Crystal & Symmetry & Theory & Remark & Energy of formation [eV per atom] \\
\hline
Mn$_{5}$Se$_{8}$ & F$\bar{4}$3m & DFT-r2SCAN & - & -0.73 \\
NiIr$_{2}$Si$_{2}$ & P$\bar{3}$m1 & DFT-HSE06 & - & -0.66 \\
TiAu$_{2}$ & I4/mmm & RPA@PBEsol & doubtful: it includes the strain energy of another functional's geometry & -0.47 \\
Rb$_{3}$Ca$_{2}$PaS$_{6}$ & C2/m & r2SCAN+rVV10 & - & -2.00 \\
GeNbO$_{4}$ & P1 & DFT-r2SCAN & - & -2.27 \\
Al5P4Sb & I-4 & TPSS & - & -0.52 \\
Ca$_{3}$TaTi$_{2}$O$_{9}$ & P$\bar{3}$m1 & MACE-MPA-0 (machine-learned potential) & - & -3.17 \\
K$_{2}$Ca$_{2}$IBr$_{5}$ & P1 & DFT-HSE06 & - & -2.09 \\
C$_{8}$H$_{2}$I$_{4}$O$_{4}$ & C2/m & r2SCAN+D3(BJ) & - & -0.34 \\
BaLaMnSe$_{3}$ & Cmcm & r2SCAN+rVV10 & - & -1.85 \\
Ti$_{4}$Ru$_{3}$In & P4/mmm & r2SCAN+rVV10 & doubtful: it includes the strain energy of another functional's geometry & -0.57 \\
Tl$_{2}$Co$_{3}$F$_{8}$ & C2/m & r2SCAN+U+rVV10 & - & -2.17 \\
Pd3Au & I4/mmm & DFT-r2SCAN & - & -0.06 \\
Ca$_{2}$Ag$_{3}$InGe$_{4}$ & P$\bar{4}$m2 & DFT-r2SCAN & - & -0.27 \\
U$_{2}$NBiSe$_{2}$ & P$\bar{4}$m2 & SOGGA & doubtful: it includes the strain energy of another functional's geometry & -0.26 \\
Li$_{11}$Ti$_{5}$O$_{16}$ & P$\bar{1}$ & DFT-r2SCAN & - & -2.76 \\